MnHfO3 [#161]; MACE-MPA-0 (machine-learned potential) (remark: not the ground state); volume of the conventional unit cell (hexagonal axes, 30 atoms): 381.7 Å³; volume per atom: 12.72 Å³
Cs3Au2I [P4/mmm]; DFT (r2SCAN); unit cell volume (6 atoms): 255.8 Å³
Hf2TaC3 [P-3m1]; DFT-PBEsol; cell volume V (Z = 1): 70.46 Å³
CrNb [#221]; DFT-PBEsol; unit-cell volume: 28.70 Å³; number of atoms in the cell: 2
Ca2AsF [Pmmn]; DFT (r2SCAN); conventional cell volume: 178.2 Å³; number of formula units Z: 2
Pb2CdS2Se [#8]; mBEEF; conventional cell volume (12 atoms): 342.6 Å³
TaBeB [#109]; DFT (r2SCAN); unit cell volume: 118.3 Å³; number of atoms in the cell: 12
TiAuIn2 [#123]; vdW-DF3-opt1; unit-cell volume (Z = 1): 75.55 Å³
VNi [#221]; DFT (LDA) (remark: doubtful); cell volume: 22.91 Å³; number of formula units Z: 1
Mn3Si [Pm-3n]; PET-OMat-S (machine-learned potential); volume of the unit cell: 87.84 Å³; number of formula units Z: 2; volume per atom: 10.98 Å³
NiCu3Ag2 [P-3m1]; DFT (LDA); unit-cell volume (6 atoms): 75.93 Å³
Na3ScCl6 [P21/c]; MACE-MPA-0 (machine-learned potential); unit cell volume: 492.9 Å³; number of formula units Z: 2; volume per atom: 24.65 Å³
orthorhombic GeS; optB88-vdW; unit-cell volume (Z = 4): 176.7 Å³
MgCo2S4 [#227]; DFT-PBEsol; unit cell volume (Z = 8): 902.8 Å³; volume per atom: 16.12 Å³
K4HgAs2 [#166]; hybrid DFT (HSE06); volume of the unit cell (hexagonal axes): 813.8 Å³; number of formula units Z: 3; volume per atom: 38.75 Å³
HfTi2C2 [#71]; r²SCAN-L; unit-cell volume: 131.5 Å³; number of atoms in the cell: 10
HfTiMoCo [#99]; MACE-MPA-0 (machine-learned potential); unit-cell volume: 63.49 Å³; number of atoms in the cell: 4; volume per atom: 15.87 Å³
La5Ge2Bi2 [#64]; r²SCAN+rVV10; volume of the unit cell: 1155 Å³; number of formula units Z: 4
Pt4Se5Te3 [#156]; PBE+D3(BJ); cell volume: 255.9 Å³; number of formula units Z: 1; volume per atom: 21.33 Å³
Ba3P2 [#164]; DFT (r2SCAN); unit cell volume: 179.1 Å³; number of atoms in the cell: 5
antifluorite Rb2S [#225]; BEEF-vdW; unit cell volume: 493.8 Å³; number of atoms in the cell: 12; volume per atom: 41.15 Å³
La3YIr8 [#160]; DFT (r2SCAN); volume of the unit cell (hexagonal axes, Z = 3): 675.4 Å³
CaZn2La [#225]; hybrid DFT (HSE06); unit cell volume (Z = 4): 419.9 Å³
K3CdB5O10 [#14]; AM05 (remark: it relaxed far from the starting structure); volume of the conventional unit cell (Z = 4): 1119 Å³
Cu6Zn8Al [#148]; DFT (r2SCAN); cell volume V (hexagonal axes, 45 atoms): 637.2 Å³
Fe2Co [#69]; EAM (force field); volume of the conventional unit cell: 137.7 Å³; number of formula units Z: 4
HgIn2TeSe3 [#8]; r²SCAN+D3(BJ); cell volume V: 426.7 Å³; number of atoms in the cell: 14
CuBe2AlTe4 [#121]; r²SCAN+rVV10; unit cell volume (Z = 2): 396.5 Å³; volume per atom: 24.78 Å³
ZnHfO3 [#161]; DFT (r2SCAN); volume of the conventional unit cell (hexagonal axes): 344.1 Å³; number of atoms in the cell: 30
HfNiPb [#62]; PET-OMat-S (machine-learned potential); unit cell volume (12 atoms): 232.8 Å³; volume per atom: 19.40 Å³
NaAl(CO3)(OH)2 [#74]; DFT (r2SCAN); cell volume V: 389.6 Å³; number of formula units Z: 4
EuC2 [#139]; DFT-PBEsol; unit-cell volume: 93.04 Å³; number of atoms in the cell: 6